First-principles data

crystal; symmetry; functional; result
Gd(OH)2Cl; P21/m; r²SCAN+rVV10; magnetic moment per formula unit 0.00 μB
LaCo2Ga9; P6/mmm; r²SCAN; magnetic moment 0.00 μB per formula unit